DFT results

Task: estimate the PBEsol result for Ni7Mn in Fm-3m, cubic.
Answer: unit cell volume (32 atoms) 339.2 Å³ and volume per atom 10.60 Å³

Task: estimate the MACE-MPA-0 (machine-learned potential) result for Zn3Ir5 in Cmmm, orthorhombic.
Answer: unit cell volume 228.7 Å³ and number of atoms in the cell 16

Q: What does r2SCAN+rVV10 give for CdP8Te in Pc, monoclinic?
A: The unit cell volume is 1862 Å³ and the number of formula units Z is 8.

Q: What does PBEsol give for AlMg2Si3 in P4/mmm, tetragonal?
A: The unit cell volume is 98.28 Å³ and the number of atoms in the cell is 6.

Task: estimate the r2SCAN result for Al2O3 in Cm, monoclinic.
Answer: unit cell volume (Z = 10) 520.0 Å³

Task: estimate the PET-OMat-S (machine-learned potential) result for InIr2Nb2 in P4/mbm, tetragonal.
Answer: unit cell volume (10 atoms) 178.3 Å³

Q: What does SevenNet-0 (machine-learned potential) give for AgCd in Pm-3m?
A: The unit cell volume is 39.31 Å³ and the number of formula units Z is 1.

Q: What does PBEsol give for Bi2AuPtBa in P2_1/m, monoclinic?
A: The unit cell volume is 267.2 Å³ and the number of formula units Z is 2.